Computed values

crystal; space group; method; result
Au1 Cd2 In1 Se4; I-42m; DFT (LDA); "conventional cell volume (Z = 2) 426.4 Å³; volume per atom 26.65 Å³"
Ge1 Ir1 Na2 O6; P21/c; DFT-r2SCAN; "unit cell volume 204.8 Å³; number of formula units Z 2"
F6 Hg2 Sc1 Tl1; Pmmm; r2SCAN+rVV10; cell volume V (10 atoms) 171.4 Å³
Co4 Ti1 W1; F-43m; EAM (force field); "volume of the unit cell 310.3 Å³; number of formula units Z 4"
TaNb3C4; P-6m2; MACE-MPA-0 (machine-learned potential); "conventional cell volume 105.2 Å³; number of atoms in the cell 8"
Ga4 Se1 Te3; P3m1; r2SCAN+D3(BJ); "unit cell volume 231.8 Å³; number of formula units Z 1; volume per atom 28.97 Å³"
Ir1 Si4 Ti3; Pm; DFT-PBEsol; "volume of the unit cell 113.1 Å³; number of formula units Z 1"
K2 Ni1 Np3 O12; C2/m; DFT-r2SCAN; unit cell volume (36 atoms) 616.0 Å³
Te8 V9; P1; MACE-MPA-0 (machine-learned potential); conventional cell volume (17 atoms) 359.5 Å³
2H-tungsten disulfide; P63/mmc; r2SCAN+D3(BJ); unit cell volume (6 atoms) 107.8 Å³
As1 S1 Sb2 Th2; P21/m; r2SCAN+rVV10; "conventional cell volume 308.4 Å³; number of atoms in the cell 12; volume per atom 25.70 Å³"
Ni4InGe3; Im-3m; DFT-PBEsol; conventional cell volume (Z = 2) 211.0 Å³